Simulation summary

When holes in SnSrOTe [Pnma, no. 62] is calculated with r2SCAN + SOC, the 600 K Seebeck coefficient when doped to 1e+18 carriers per cubic centimeter is 558 μV K⁻¹, the 600 K Seebeck coefficient when doped to 1e+19 carriers per cubic centimeter is 361 μV K⁻¹, the 600 K Seebeck coefficient when doped to 1e+20 carriers per cubic centimeter is 174 μV K⁻¹ and the 600 K Seebeck coefficient when doped to 1e+21 carriers per cubic centimeter is 45 μV K⁻¹. We ran HSE06 + SOC on holes in beta-Li2SO4 [P21/c] (remark: The holes are so heavy that they may hop rather than move in bands, which the calculation assumes) and found that its 600 K Seebeck coefficient when doped to 1e+18 carriers per cubic centimeter is 880 μV K⁻¹, its 600 K Seebeck coefficient when doped to 1e+19 carriers per cubic centimeter is 681 μV K⁻¹, its 600 K Seebeck coefficient when doped to 1e+20 carriers per cubic centimeter is 483 μV K⁻¹ and its 600 K Seebeck coefficient when doped to 1e+21 carriers per cubic centimeter is 285 μV K⁻¹. We ran r2SCAN + SOC on negative charge carriers (e⁻) in SrBa3Si8O8N8 [P1, no. 1] and found that its 600 K Seebeck coefficient when doped to 1e+18 carriers per cubic centimeter is -582 μV K⁻¹, its 600 K Seebeck coefficient when doped to 1e+19 carriers per cubic centimeter is -384 μV K⁻¹, its 600 K Seebeck coefficient when doped to 1e+20 carriers per cubic centimeter is -186 μV K⁻¹ and its 600 K Seebeck coefficient when doped to 1e+21 carriers per cubic centimeter is -36 μV K⁻¹. When holes in PdP2O6 [Pmna, no. 53] is calculated with HSE06 + SOC (remark: The holes are so heavy that they may hop rather than move in bands, which the calculation assumes), the 600 K Seebeck coefficient when doped to 1e+18 carriers per cubic centimeter is 828 μV K⁻¹, the 600 K Seebeck coefficient when doped to 1e+19 carriers per cubic centimeter is 630 μV K⁻¹, the 600 K Seebeck coefficient when doped to 1e+20 carriers per cubic centimeter is 431 μV K⁻¹ and the 600 K Seebeck coefficient when doped to 1e+21 carriers per cubic centimeter is 231 μV K⁻¹. We ran r2SCAN + SOC on negative charge carriers (e⁻) in scheelite-type ReAgO4 and found that its 600 K Seebeck coefficient when doped to 1e+18 carriers per cubic centimeter is -668 μV K⁻¹, its 600 K Seebeck coefficient when doped to 1e+19 carriers per cubic centimeter is -470 μV K⁻¹, its 600 K Seebeck coefficient when doped to 1e+20 carriers per cubic centimeter is -275 μV K⁻¹ and its 600 K Seebeck coefficient when doped to 1e+21 carriers per cubic centimeter is -102 μV K⁻¹. When negative charge carriers (e⁻) in SnSe3 [P21/m, no. 11] is calculated with r2SCAN + SOC (remark: The undoped crystal's own electrons and holes change the coefficient by 10 μV/K or more up to 10²¹ per cm³ at 300 K, up to 10²¹ at 600 K and up to 10²¹ at 900 K, and the second set's often at heavier doping and lower temperature too. Those values, of which some even have their sign reversed, hang on the overlap, and on giving electrons and holes the same relaxation time. r2SCAN can close a real gap. HSE06 gives these bands no gap), the 600 K Seebeck coefficient when doped to 1e+18 carriers per cubic centimeter is 18 μV K⁻¹, the 600 K Seebeck coefficient when doped to 1e+19 carriers per cubic centimeter is 18 μV K⁻¹, the 600 K Seebeck coefficient when doped to 1e+20 carriers per cubic centimeter is 12 μV K⁻¹ and the 600 K Seebeck coefficient when doped to 1e+21 carriers per cubic centimeter is -48 μV K⁻¹. We ran HSE06 + SOC on holes in Cr2SrK2O8 [R-3m, no. 166] and found that its 600 K Seebeck coefficient when doped to 1e+18 carriers per cubic centimeter is 755 μV K⁻¹, its 600 K Seebeck coefficient when doped to 1e+19 carriers per cubic centimeter is 557 μV K⁻¹, its 600 K Seebeck coefficient when doped to 1e+20 carriers per cubic centimeter is 360 μV K⁻¹ and its 600 K Seebeck coefficient when doped to 1e+21 carriers per cubic centimeter is 175 μV K⁻¹. We ran HSE06 + SOC on holes in InBr3 [C2/m] and found that its 600 K Seebeck coefficient when doped to 1e+18 carriers per cubic centimeter is 801 μV K⁻¹, its 600 K Seebeck coefficient when doped to 1e+19 carriers per cubic centimeter is 603 μV K⁻¹, its 600 K Seebeck coefficient when doped to 1e+20 carriers per cubic centimeter is 404 μV K⁻¹ and its 600 K Seebeck coefficient when doped to 1e+21 carriers per cubic centimeter is 207 μV K⁻¹. When holes in ordered Mg0.5Zn0.5S [Pmc21, no. 26] is calculated with HSE06 + SOC, the 600 K Seebeck coefficient when doped to 1e+18 carriers per cubic centimeter is 717 μV K⁻¹, the 600 K Seebeck coefficient when doped to 1e+19 carriers per cubic centimeter is 519 μV K⁻¹, the 600 K Seebeck coefficient when doped to 1e+20 carriers per cubic centimeter is 325 μV K⁻¹ and the 600 K Seebeck coefficient when doped to 1e+21 carriers per cubic centimeter is 149 μV K⁻¹. We ran HSE06 + SOC on negative charge carriers (e⁻) in Sc2SrBa2O6 [I4/mmm, no. 139] and found that its 600 K Seebeck coefficient when doped to 1e+18 carriers per cubic centimeter is -620 μV K⁻¹, its 600 K Seebeck coefficient when doped to 1e+19 carriers per cubic centimeter is -422 μV K⁻¹, its 600 K Seebeck coefficient when doped to 1e+20 carriers per cubic centimeter is -224 μV K⁻¹ and its 600 K Seebeck coefficient when doped to 1e+21 carriers per cubic centimeter is -51 μV K⁻¹. We ran r2SCAN + SOC on holes in 4H-ZnSe and found that its 600 K Seebeck coefficient when doped to 1e+18 carriers per cubic centimeter is 594 μV K⁻¹, its 600 K Seebeck coefficient when doped to 1e+19 carriers per cubic centimeter is 397 μV K⁻¹, its 600 K Seebeck coefficient when doped to 1e+20 carriers per cubic centimeter is 207 μV K⁻¹ and its 600 K Seebeck coefficient when doped to 1e+21 carriers per cubic centimeter is 70 μV K⁻¹. We ran r2SCAN + SOC on holes in AgLaTeS [R-3m, no. 166] and found that its 600 K Seebeck coefficient when doped to 1e+18 carriers per cubic centimeter is 585 μV K⁻¹, its 600 K Seebeck coefficient when doped to 1e+19 carriers per cubic centimeter is 388 μV K⁻¹, its 600 K Seebeck coefficient when doped to 1e+20 carriers per cubic centimeter is 199 μV K⁻¹ and its 600 K Seebeck coefficient when doped to 1e+21 carriers per cubic centimeter is 85 μV K⁻¹. We ran r2SCAN + SOC on holes in La6WO12 [R-3] (remark: The holes are so heavy that they may hop rather than move in bands, which the calculation assumes) and found that its 600 K Seebeck coefficient when doped to 1e+18 carriers per cubic centimeter is 830 μV K⁻¹, its 600 K Seebeck coefficient when doped to 1e+19 carriers per cubic centimeter is 632 μV K⁻¹, its 600 K Seebeck coefficient when doped to 1e+20 carriers per cubic centimeter is 433 μV K⁻¹ and its 600 K Seebeck coefficient when doped to 1e+21 carriers per cubic centimeter is 233 μV K⁻¹. We ran HSE06 + SOC on holes in CsSbClF3 [I-42m, no. 121] and found that its 600 K Seebeck coefficient when doped to 1e+18 carriers per cubic centimeter is 674 μV K⁻¹, its 600 K Seebeck coefficient when doped to 1e+19 carriers per cubic centimeter is 476 μV K⁻¹, its 600 K Seebeck coefficient when doped to 1e+20 carriers per cubic centimeter is 276 μV K⁻¹ and its 600 K Seebeck coefficient when doped to 1e+21 carriers per cubic centimeter is 70 μV K⁻¹. When electrons in α-RuP4 [P21/c] is calculated with HSE06 + SOC, the 600 K Seebeck coefficient when doped to 1e+18 carriers per cubic centimeter is -725 μV K⁻¹, the 600 K Seebeck coefficient when doped to 1e+19 carriers per cubic centimeter is -527 μV K⁻¹, the 600 K Seebeck coefficient when doped to 1e+20 carriers per cubic centimeter is -331 μV K⁻¹ and the 600 K Seebeck coefficient when doped to 1e+21 carriers per cubic centimeter is -148 μV K⁻¹. We ran HSE06 + SOC on holes in beta-ZrSi [Cmcm] and found that its 600 K Seebeck coefficient when doped to 1e+18 carriers per cubic centimeter is -21 μV K⁻¹, its 600 K Seebeck coefficient when doped to 1e+19 carriers per cubic centimeter is -21 μV K⁻¹, its 600 K Seebeck coefficient when doped to 1e+20 carriers per cubic centimeter is -21 μV K⁻¹ and its 600 K Seebeck coefficient when doped to 1e+21 carriers per cubic centimeter is -21 μV K⁻¹. When negative charge carriers (e⁻) in Pb3O4 [P42/mbc, no. 135] is calculated with HSE06 + SOC, the 600 K Seebeck coefficient when doped to 1e+18 carriers per cubic centimeter is -456 μV K⁻¹, the 600 K Seebeck coefficient when doped to 1e+19 carriers per cubic centimeter is -262 μV K⁻¹ and the 600 K Seebeck coefficient when doped to 1e+20 carriers per cubic centimeter is -102 μV K⁻¹. We ran r2SCAN + SOC on holes in Ba2MgAsP [Cmc21] (remark: The undoped crystal's own electrons and holes change the coefficient by 10 μV/K or more up to 10¹⁸ per cm³ at 900 K, and the second set's often at heavier doping and lower temperature too. Those values hang on the gap, and on giving electrons and holes the same relaxation time. r2SCAN usually makes a gap too narrow. HSE06 gives these bands a gap of 1.37 eV) and found that its 600 K Seebeck coefficient when doped to 1e+18 carriers per cubic centimeter is 573 μV K⁻¹, its 600 K Seebeck coefficient when doped to 1e+19 carriers per cubic centimeter is 376 μV K⁻¹, its 600 K Seebeck coefficient when doped to 1e+20 carriers per cubic centimeter is 195 μV K⁻¹ and its 600 K Seebeck coefficient when doped to 1e+21 carriers per cubic centimeter is 67 μV K⁻¹. We ran HSE06 + SOC on negative charge carriers (e⁻) in Nb2CaO6 [Pbcn, no. 60] (remark: The electrons are so heavy that they may hop rather than move in bands, which the calculation assumes) and found that its 600 K Seebeck coefficient when doped to 1e+18 carriers per cubic centimeter is -843 μV K⁻¹, its 600 K Seebeck coefficient when doped to 1e+19 carriers per cubic centimeter is -645 μV K⁻¹, its 600 K Seebeck coefficient when doped to 1e+20 carriers per cubic centimeter is -446 μV K⁻¹ and its 600 K Seebeck coefficient when doped to 1e+21 carriers per cubic centimeter is -246 μV K⁻¹. When negative charge carriers (e⁻) in SnHfCa2O6 [P21/c, no. 14] is calculated with r2SCAN + SOC, the 600 K Seebeck coefficient when doped to 1e+18 carriers per cubic centimeter is -619 μV K⁻¹, the 600 K Seebeck coefficient when doped to 1e+19 carriers per cubic centimeter is -422 μV K⁻¹, the 600 K Seebeck coefficient when doped to 1e+20 carriers per cubic centimeter is -238 μV K⁻¹ and the 600 K Seebeck coefficient when doped to 1e+21 carriers per cubic centimeter is -94 μV K⁻¹. When electrons in GeSeS [Pmm2] is calculated with r2SCAN + SOC (remark: The undoped crystal's own electrons and holes change the coefficient by 10 μV/K or more up to 10¹⁹ per cm³ at 600 K and up to 10¹⁹ at 900 K, and the second set's often at heavier doping and lower temperature too. Those values hang on the gap, and on giving electrons and holes the same relaxation time. r2SCAN usually makes a gap too narrow. HSE06 gives these bands a gap of 0.92 eV), the 600 K Seebeck coefficient when doped to 1e+18 carriers per cubic centimeter is -158 μV K⁻¹, the 600 K Seebeck coefficient when doped to 1e+19 carriers per cubic centimeter is -266 μV K⁻¹, the 600 K Seebeck coefficient when doped to 1e+20 carriers per cubic centimeter is -154 μV K⁻¹ and the 600 K Seebeck coefficient when doped to 1e+21 carriers per cubic centimeter is -62 μV K⁻¹. When holes in LiH3Se2O6 [Pc, no. 7] is calculated with r2SCAN + SOC, the 600 K Seebeck coefficient when doped to 1e+18 carriers per cubic centimeter is 735 μV K⁻¹, the 600 K Seebeck coefficient when doped to 1e+19 carriers per cubic centimeter is 537 μV K⁻¹, the 600 K Seebeck coefficient when doped to 1e+20 carriers per cubic centimeter is 340 μV K⁻¹ and the 600 K Seebeck coefficient when doped to 1e+21 carriers per cubic centimeter is 153 μV K⁻¹. When holes in K(NH3)2NH2 [C2221] is calculated with HSE06 + SOC, the 600 K Seebeck coefficient when doped to 1e+18 carriers per cubic centimeter is 807 μV K⁻¹, the 600 K Seebeck coefficient when doped to 1e+19 carriers per cubic centimeter is 609 μV K⁻¹, the 600 K Seebeck coefficient when doped to 1e+20 carriers per cubic centimeter is 410 μV K⁻¹ and the 600 K Seebeck coefficient when doped to 1e+21 carriers per cubic centimeter is 211 μV K⁻¹. We ran HSE06 + SOC on negative charge carriers (e⁻) in Ni4Zr3Sb2As2 [I-42m, no. 121] and found that its 600 K Seebeck coefficient when doped to 1e+18 carriers per cubic centimeter is -566 μV K⁻¹, its 600 K Seebeck coefficient when doped to 1e+19 carriers per cubic centimeter is -376 μV K⁻¹, its 600 K Seebeck coefficient when doped to 1e+20 carriers per cubic centimeter is -216 μV K⁻¹ and its 600 K Seebeck coefficient when doped to 1e+21 carriers per cubic centimeter is -92 μV K⁻¹. We ran r2SCAN + SOC on holes in AlBaF5 [P212121, no. 19] (remark: The holes are so heavy that they may hop rather than move in bands, which the calculation assumes) and found that its 600 K Seebeck coefficient when doped to 1e+18 carriers per cubic centimeter is 859 μV K⁻¹, its 600 K Seebeck coefficient when doped to 1e+19 carriers per cubic centimeter is 660 μV K⁻¹, its 600 K Seebeck coefficient when doped to 1e+20 carriers per cubic centimeter is 462 μV K⁻¹ and its 600 K Seebeck coefficient when doped to 1e+21 carriers per cubic centimeter is 266 μV K⁻¹. When negative charge carriers (e⁻) in WO3 [P212121, no. 19] is calculated with HSE06 + SOC, the 600 K Seebeck coefficient when doped to 1e+18 carriers per cubic centimeter is -646 μV K⁻¹, the 600 K Seebeck coefficient when doped to 1e+19 carriers per cubic centimeter is -448 μV K⁻¹, the 600 K Seebeck coefficient when doped to 1e+20 carriers per cubic centimeter is -253 μV K⁻¹ and the 600 K Seebeck coefficient when doped to 1e+21 carriers per cubic centimeter is -85 μV K⁻¹. We ran r2SCAN + SOC on holes in Cu2Ba3Rb2Sb2S10 [C2/m, no. 12] (remark: The undoped crystal's own electrons and holes change the coefficient by 10 μV/K or more up to 10¹⁸ per cm³ at 900 K, and the second set's often at heavier doping and lower temperature too. Those values hang on the gap, and on giving electrons and holes the same relaxation time. r2SCAN usually makes a gap too narrow) and found that its 600 K Seebeck coefficient when doped to 1e+18 carriers per cubic centimeter is 712 μV K⁻¹, its 600 K Seebeck coefficient when doped to 1e+19 carriers per cubic centimeter is 513 μV K⁻¹, its 600 K Seebeck coefficient when doped to 1e+20 carriers per cubic centimeter is 314 μV K⁻¹ and its 600 K Seebeck coefficient when doped to 1e+21 carriers per cubic centimeter is 112 μV K⁻¹. When negative charge carriers (e⁻) in PrP5 [P21/m, no. 11] is calculated with r2SCAN + SOC (remark: The undoped crystal's own electrons and holes change the coefficient by 10 μV/K or more up to 10¹⁸ per cm³ at 300 K, up to 10¹⁹ at 600 K and up to 10²⁰ at 900 K, and the second set's often at heavier doping and lower temperature too. Those values hang on the gap, and on giving electrons and holes the same relaxation time. r2SCAN usually makes a gap too narrow. In the DFT code and without spin-orbit coupling, HSE06 gives these bands a gap of 0.53 eV), the 600 K Seebeck coefficient when doped to 1e+18 carriers per cubic centimeter is -59 μV K⁻¹, the 600 K Seebeck coefficient when doped to 1e+19 carriers per cubic centimeter is -139 μV K⁻¹ and the 600 K Seebeck coefficient when doped to 1e+20 carriers per cubic centimeter is -130 μV K⁻¹. We ran HSE06 + SOC on electrons in CaTaNbO6 [P-31c] and found that its 600 K Seebeck coefficient when doped to 1e+18 carriers per cubic centimeter is -823 μV K⁻¹, its 600 K Seebeck coefficient when doped to 1e+19 carriers per cubic centimeter is -625 μV K⁻¹, its 600 K Seebeck coefficient when doped to 1e+20 carriers per cubic centimeter is -428 μV K⁻¹ and its 600 K Seebeck coefficient when doped to 1e+21 carriers per cubic centimeter is -237 μV K⁻¹. We ran r2SCAN + SOC on electrons in NaBa4CuO4(CO3)2 [I-42m] and found that its 600 K Seebeck coefficient when doped to 1e+18 carriers per cubic centimeter is -646 μV K⁻¹, its 600 K Seebeck coefficient when doped to 1e+19 carriers per cubic centimeter is -447 μV K⁻¹, its 600 K Seebeck coefficient when doped to 1e+20 carriers per cubic centimeter is -249 μV K⁻¹ and its 600 K Seebeck coefficient when doped to 1e+21 carriers per cubic centimeter is -64 μV K⁻¹. When holes in In2SiF6 [Fmmm, no. 69] is calculated with r2SCAN + SOC, the 600 K Seebeck coefficient when doped to 1e+18 carriers per cubic centimeter is 611 μV K⁻¹, the 600 K Seebeck coefficient when doped to 1e+19 carriers per cubic centimeter is 414 μV K⁻¹, the 600 K Seebeck coefficient when doped to 1e+20 carriers per cubic centimeter is 220 μV K⁻¹ and the 600 K Seebeck coefficient when doped to 1e+21 carriers per cubic centimeter is 68 μV K⁻¹. When holes in Ga2CaO4 [Pna21, no. 33] is calculated with HSE06 + SOC (remark: The holes are so heavy that they may hop rather than move in bands, which the calculation assumes), the 600 K Seebeck coefficient when doped to 1e+18 carriers per cubic centimeter is 803 μV K⁻¹, the 600 K Seebeck coefficient when doped to 1e+19 carriers per cubic centimeter is 604 μV K⁻¹, the 600 K Seebeck coefficient when doped to 1e+20 carriers per cubic centimeter is 406 μV K⁻¹ and the 600 K Seebeck coefficient when doped to 1e+21 carriers per cubic centimeter is 207 μV K⁻¹.